DFT results

compound; symmetry; theory; result
Sr2CuTe2F2; P-4m2; DFT (r2SCAN); "states at the Fermi level per eV per atom of its element (Sr 4d) 0.098; states at the Fermi level per eV per atom of its element (Cu 3d) 0.50; states at the Fermi level per eV per atom of its element (Te 5s) 0.019; states at the Fermi level per eV per atom of its element (Te 5p) 0.83; states at the Fermi level per eV per atom of its element (F 2p) 0.013"
Zr4GaGe; P4/mcc, No. 124; DFT (r2SCAN); "states at the Fermi level per eV per atom of its element (Zr 4d) 0.85; states at the Fermi level per eV per atom of its element (Ga 4s) 0.015; states at the Fermi level per eV per atom of its element (Ga 4p) 0.34; states at the Fermi level per eV per atom of its element (Ge 4s) 0.014; states at the Fermi level per eV per atom of its element (Ge 4p) 0.17"
Te3Se; Pmmn; r2SCAN+rVV10; "states at the Fermi level per eV per atom of its element (Te 5s) 0.014; states at the Fermi level per eV per atom of its element (Te 5p) 0.26; states at the Fermi level per eV per atom of its element (Se 4p) 0.13"
ZrPd4Au3; I4/mmm, No. 139; DFT (r2SCAN); "states at the Fermi level per eV per atom of its element (Zr 4d) 0.79; states at the Fermi level per eV per atom of its element (Pd 4d) 0.26; states at the Fermi level per eV per atom of its element (Au 5d) 0.15"